Q: What does r2SCAN give for TiTcGa (No. 107)?
A: The calculated least direct gap is 0.75 eV and the calculated band gap with spin-orbit coupling is 0.20 eV.

Q: What does r2SCAN give for the (2 2 1) surface plane of CaLa2SiO6 (No. 36)?
A: The surface energy is 0.9 J/m2.

Q: What does PET-MAD-S 1.6 (machine-learned potential) give for As3AlN3Sb (Cm) (remark: without LO-TO splitting)?
A: The top optical phonon is 822 cm-1.

Task: estimate the r2SCAN result for VRuRhGe (No. 119).
Answer: colour CIELAB (L*) 81, colour CIELAB (a*) 0.00, colour CIELAB (b*) -3 and colour CIELAB (C*) 3

Task: estimate the HSE06 result for Sr2CoReO6 (No. 148).
Answer: calculated least direct gap 1.27 eV

Task: estimate the r2SCAN result for MgHf2Mo (P4/mmm).
Answer: interband ε2 (0.5 eV) 64, interband ε2 (0.75 eV) 30, interband ε2 (1 eV) 17, interband ε2 (1.25 eV) 21, interband ε2 (1.5 eV) 28 and interband ε2 (2 eV) 19

Task: estimate the DD-r2SCANH result for Ba2Ca2Sb2O (No. 139).
Answer: calculated smallest direct gap 1.324 eV

Task: estimate the r2SCAN+rVV10 result for C8H5CuN7O2 (No. 2).
Answer: mean Bader charge (Cu) 1.22 e, mean Bader charge (C) 0.39 e, mean Bader charge (O) -1.23 e, mean Bader charge (N) -0.35 e and mean Bader charge (H) 0.11 e

Q: What does r2SCAN give for an I atom occupying a S lattice site (I_S) (site 3 of 3) in Cd3S2Te (No. 43) (1 in 8)?
A: The substitution energy is 1.4 eV.

Q: What does r2SCAN+rVV10 give for amorphous Si59B41 oxide (remark: a learned potential made the glass; the cells have voids)?
A: The harmonic heat capacity (100 K) is 0.291 J/(g K), the harmonic heat capacity (150 K) is 0.439 J/(g K), the harmonic heat capacity (200 K) is 0.569 J/(g K), the harmonic heat capacity (250 K) is 0.682 J/(g K), the harmonic heat capacity (300 K) is 0.780 J/(g K) and the harmonic heat capacity (400 K) is 0.936 J/(g K).

Task: estimate the r2SCAN result for VWFe2 (P4/mmm).
Answer: mean Bader charge (V) 0.84 e, mean Bader charge (W) 0.04 e and mean Bader charge (Fe) -0.44 e

Q: What does r2SCAN give for TiV4Ga (Cmmm)?
A: The states at the Fermi level is 0.62 per eV per atom.